Ge₃O₅ (P2₁/c, #14) | r2SCAN | volume of the conventional unit cell (Z = 4): 371.8 Å³
ZrTi₄VN₆ (R3, #146) | r2SCAN | volume of the conventional unit cell (hexagonal axes, Z = 3): 351.7 Å³ | volume per atom: 9.770 Å³